First-principles data

GGA-PBE predicts that K3Mn2Si2O8 (P2) has a density of 2.85 g/cm³, an energy above competing phases of 38 meV/atom and a cohesive energy of 5.08 eV/atom.
r²SCAN+U gives Sr2CrVO6 (Fm-3m) a density of 5.49 g/cm³ and an energy above competing phases of 50 meV/atom.